First-principles data

compound; space group; theory; heat capacity at constant pressure at 300 K by a learned potential [J/(mol K)]
orthorhombic B₈LuMgNi₂; Amm2; PET-OMat, quasi-harmonic to first order, at constant pressure, on a structure that the potential relaxed and DFT didn't; 204
hexagonal Ga₃HHf₃Nb₂; P6₃/mcm; a learned potential, quasi-harmonic to first order, at constant pressure, on a structure that the potential relaxed and DFT didn't; 207.9
orthorhombic B₄LuNi; Cmmm; PET-OMat, quasi-harmonic to first order, at constant pressure, on a structure that the potential relaxed and DFT didn't; 103.2
cubic zinc orthovanadate (Zn3V2O8); P4₃32; a learned potential, quasi-harmonic to first order, at constant pressure, on a structure that the potential relaxed and DFT didn't; 247
tetragonal AlEuNdO₄; I4mm; a learned potential, quasi-harmonic to first order, at constant pressure, on a structure that the potential relaxed and DFT didn't; 140.0
tetragonal Ca₂MgRh₅Si₂; P4/mbm; a learned potential, quasi-harmonic to first order, at constant pressure, on a structure that the potential relaxed and DFT didn't; 229
orthorhombic BaBiClO₂; Cmcm; PET-OMAD, quasi-harmonic to first order, at constant pressure (on a structure that the potential relaxed and DFT didn't); 117.0
cubic IrSnZr; F4̄3m; PET-OMAD, quasi-harmonic to first order, at constant pressure (on a structure that the potential relaxed and DFT didn't); 73.2
monoclinic FO₅SbW; Cc; PET-OMAD, quasi-harmonic to first order, at constant pressure (on a structure that the potential relaxed and DFT didn't); 149.6
garnet-type Cr₂F₁₂Li₃Na₃; -; a learned potential, quasi-harmonic to first order, at constant pressure, on a structure that the potential relaxed and DFT didn't; 420
monoclinic Mn₃O₅Zn₂; Cm; PET-OMat, quasi-harmonic to first order, at constant pressure, on a structure that the potential relaxed and DFT didn't; 210
monoclinic DyN₂W; C2/m; PET-OMat, quasi-harmonic to first order, at constant pressure (on a structure that the potential relaxed and DFT didn't); 78.8
Lu3MnPd8Sn4; Pm-3m; a learned potential, quasi-harmonic to first order, at constant pressure, on a structure that the potential relaxed and DFT didn't; 405
cubic BaSb₁₂Tc₄; Im3̄; a learned potential, quasi-harmonic to first order, at constant pressure, on a structure that the potential relaxed and DFT didn't; 415
HfTiC2; R-3m; PET-OMAD, quasi-harmonic to first order, at constant pressure (on a structure that the potential relaxed and DFT didn't); 74.4
MnMo2O7; R-3; PET-OMat, quasi-harmonic to first order, at constant pressure (on a structure that the potential relaxed and DFT didn't); 196